First-principles data

DFT (r2SCAN) predicts that GaCo4Ti2Ge in R-3m, rhombohedral has an energy above hull of 4 meV/atom, a cohesive energy of 4.88 eV/atom, a states at Fermi level of 0.33 per eV per atom, an unenhanced Sommerfeld coefficient of 6.24 mJ/(mol K²) and a density of 8.07 g/cm³.

r2SCAN, harmonic, at constant volume gives Mg3ZnSe4 in P-43m a harmonic heat capacity at 298 K by r2SCAN of 184.8 J/(mol K).

r2SCAN+rVV10 predicts that Ga2Zn2Sr2Ba in R-3m, rhombohedral has an energy above hull of 31 meV/atom, a cohesive energy of 2.58 eV/atom, a states at Fermi level of 0.65 per eV per atom, an unenhanced Sommerfeld coefficient of 10.78 mJ/(mol K²) and a density of 4.39 g/cm³.

DFT (r2SCAN) gives LaCu4Al2 in I4/mmm an energy above hull of 37 meV/atom, a cohesive energy of 4.13 eV/atom, a states at Fermi level of 0.40 per eV per atom, an unenhanced Sommerfeld coefficient of 6.58 mJ/(mol K²) and a density of 6.76 g/cm³.

DFT (r2SCAN) gives SrCaZnSi3 in Fmmm an energy above hull of 6 meV/atom, a cohesive energy of 3.72 eV/atom, a states at Fermi level of 0.37 per eV per atom, an unenhanced Sommerfeld coefficient of 5.28 mJ/(mol K²) and a density of 3.49 g/cm³.

PBEsol+DMFT predicts that WCrZn2N4 in P3m1, trigonal (superlattice period 2 + 2) has an electronic heat capacity coefficient γ of 2.328 mJ/(mol K²).

DFT (r2SCAN) gives AuNiLa in C2/m, monoclinic an energy above hull of 63 meV/atom, a cohesive energy of 4.57 eV/atom, a states at Fermi level of 0.65 per eV per atom, an unenhanced Sommerfeld coefficient of 4.62 mJ/(mol K²), a density of 9.85 g/cm³ and a formation energy with spin-orbit coupling of -0.582 eV/atom.

r2SCAN, quasi-harmonic to first order, at constant pressure, with the electrons' part, if any predicts that BeBaSiO4 in Cm, monoclinic has a heat capacity at constant pressure at 300 K by r2SCAN of 116.9 J/(mol K).

PBEsol+DMFT predicts that Al4NiPt2Ir in Fmm2, orthorhombic has an electronic heat capacity coefficient γ of 5.496 mJ/(mol K²).

PET-OMAD-S (machine-learned potential) predicts that Sc2O2S in P-3m1, trigonal has a lowest optical phonon at the zone centre (negative if imaginary) of 190.7 cm⁻¹, a mean linear thermal expansion coefficient at 300 K of 9.107 10⁻⁶/K, a thermal expansion coefficient across the c axis at 300 K of 7.421 10⁻⁶/K, a thermal expansion coefficient along the c axis at 300 K of 12.48 10⁻⁶/K, a mean Grüneisen parameter at 300 K of 1.548 and a heat capacity at constant pressure at 300 K of 102.00 J/(mol K).

DFT (r2SCAN) predicts that MoRb2O4 in C2/m, monoclinic has a vibrational entropy (50 K) of 37.1 J/(mol K), a vibrational entropy (100 K) of 90.3 J/(mol K), a vibrational entropy (200 K) of 166.6 J/(mol K), a vibrational entropy (298 K) of 219.8 J/(mol K), a vibrational entropy (600 K) of 326.9 J/(mol K) and a vibrational entropy (1000 K) of 411.6 J/(mol K).

DFT (r2SCAN) gives SnAgPtPd in F-43m, cubic an energy above hull of 62 meV/atom, a cohesive energy of 4.31 eV/atom, a states at Fermi level of 0.37 per eV per atom, an unenhanced Sommerfeld coefficient of 3.48 mJ/(mol K²), a density of 13.04 g/cm³ and a formation energy with spin-orbit coupling of -0.305 eV/atom.

DFT (r2SCAN) predicts that AlPt4Ni3 in I4/mmm, tetragonal has an energy above hull of 6 meV/atom, a cohesive energy of 5.45 eV/atom, a states at Fermi level of 0.79 per eV per atom, an unenhanced Sommerfeld coefficient of 14.88 mJ/(mol K²), a density of 15.29 g/cm³ and a formation energy with spin-orbit coupling of -0.401 eV/atom.

DFT (r2SCAN) gives InCu3 in I4/mmm, tetragonal an energy above hull of 44 meV/atom, a cohesive energy of 3.51 eV/atom, a states at Fermi level of 0.26 per eV per atom, an unenhanced Sommerfeld coefficient of 2.48 mJ/(mol K²) and a density of 9.18 g/cm³.

PET-OMAD-S (machine-learned potential) gives Cd2AgInS4 in Cm a lowest optical phonon at the zone centre (negative if imaginary) of 32.75 cm⁻¹, a mean linear thermal expansion coefficient at 300 K of 3.699 10⁻⁶/K, a mean Grüneisen parameter at 300 K of 0.405, a heat capacity at constant pressure at 300 K of 185.60 J/(mol K) and an entropy at 298.15 K of 299.92 J/(mol K).

r2SCAN, harmonic gives Ta2Ba2O7 in Cmcm, orthorhombic a ratio of the lowest phonon gap's upper edge to its lower (1 if there is no gap) by r2SCAN of 1.04, a zero-point energy by r2SCAN of 59.3 meV per atom and a vibrational entropy at 298 K by r2SCAN of 258 J/(mol K).

r2SCAN+U+rVV10 gives Mn2AgTl3Cl9 in P-3m1, trigonal an energy above hull of 17 meV/atom, a states at Fermi level of 0.13 per eV per atom, an unenhanced Sommerfeld coefficient of 4.7 mJ/(mol K²), a density of 5.11 g/cm³ and a formation energy with spin-orbit coupling of -1.212 eV/atom.

PBEsol+DMFT predicts that NiAl2 in Immm has an electronic heat capacity coefficient γ of 2.373 mJ/(mol K²).

DFT (r2SCAN) gives BiCo6La12 in Im-3, cubic an energy above hull of 64 meV/atom, a cohesive energy of 4.23 eV/atom, a states at Fermi level of 0.63 per eV per atom, an unenhanced Sommerfeld coefficient of 28.1 mJ/(mol K²), a density of 6.91 g/cm³ and a formation energy with spin-orbit coupling of -0.134 eV/atom.

r2SCAN+rVV10 gives ZnCaSrSbAs in Cmc21, orthorhombic a vibrational entropy (50 K) of 25.0 J/(mol K), a vibrational entropy (100 K) of 74.0 J/(mol K), a vibrational entropy (200 K) of 146.5 J/(mol K), a vibrational entropy (298 K) of 193.5 J/(mol K), a vibrational entropy (600 K) of 279.0 J/(mol K) and a vibrational entropy (1000 K) of 342.5 J/(mol K).

DFT (r2SCAN) predicts that La2Rh3Ir3B4 in P2/m has an energy above hull of 47 meV/atom, a cohesive energy of 6.58 eV/atom, a states at Fermi level of 0.41 per eV per atom, an unenhanced Sommerfeld coefficient of 11.6 mJ/(mol K²), a density of 12.13 g/cm³ and a formation energy with spin-orbit coupling of -0.712 eV/atom.

PBEsol+DMFT predicts that InNiPt2 in P4/mmm, tetragonal has an electronic heat capacity coefficient γ of 23.316 mJ/(mol K²).

PBEsol+DMFT predicts that Co7Mn3 in P4/mmm, tetragonal (remark: not the ground state) has an electronic heat capacity coefficient γ of 103.0 mJ/(mol K²).

PBEsol+DMFT predicts that V2OH4 in C2/m has an electronic heat capacity coefficient γ of 14.826 mJ/(mol K²).

PBEsol+DMFT gives WTiGe in P4/nmm, tetragonal an electronic heat capacity coefficient γ of 6.135 mJ/(mol K²).

PBEsol+DMFT predicts that Cr2SrC2 in I4/mmm, tetragonal (under biaxial strain of +0.5% in the (001) plane) has an electronic heat capacity coefficient γ of 20.730 mJ/(mol K²).

DFT (r2SCAN) gives GaAu7 in Fm-3m, cubic an energy above hull of 40 meV/atom, a cohesive energy of 3.37 eV/atom, a states at Fermi level of 0.31 per eV per atom, an unenhanced Sommerfeld coefficient of 5.92 mJ/(mol K²), a density of 17.32 g/cm³ and a formation energy with spin-orbit coupling of -0.017 eV/atom.

DFT (r2SCAN) predicts that RhMo3B3 in Cmcm, orthorhombic has an energy above hull of 29 meV/atom, a cohesive energy of 6.30 eV/atom, a states at Fermi level of 0.47 per eV per atom, an unenhanced Sommerfeld coefficient of 7.70 mJ/(mol K²) and a density of 9.22 g/cm³.

PET-OMAD-S (machine-learned potential) gives elpasolite AlKCs2F6 a lowest optical phonon at the zone centre (negative if imaginary) of 67.28 cm⁻¹, a mean linear thermal expansion coefficient at 300 K of 28.07 10⁻⁶/K, a mean Grüneisen parameter at 300 K of 1.581, a heat capacity at constant pressure at 300 K of 227.1 J/(mol K) and an entropy at 298.15 K of 312.8 J/(mol K).

PBEsol+DMFT gives Al3PtFe2 in P4/mmm, tetragonal (-2% axial strain in the [100] direction) an electronic heat capacity coefficient γ of 18.660 mJ/(mol K²).

ab initio molecular dynamics (r2SCAN, at a learned potential's melting point) predicts that Al has a heat of fusion by ab initio dynamics of 15.8 kJ/mol, a change of volume on melting of 10.7 %, a volume of the crystal at the calculated melting point, by ab initio dynamics of 17.18 Å³ per atom, a density of the melt at the calculated melting point, by ab initio dynamics of 2.36 g/cm³, a mean diffusion coefficient of the melt's atoms at the calculated melting point, by ab initio dynamics of 4.0 10⁻⁵ cm²/s and a density of states at the Fermi level of the melt at the calculated melting point, by ab initio dynamics of 0.42 per eV and atom.

DFT (r2SCAN) predicts that a-Ti32Zr26W24B18 (at.%) (remark: a learned potential made the glass) has a vibrational entropy at 300 K of 3.63 k_B per atom and a zero-point energy of 41.6 meV/atom.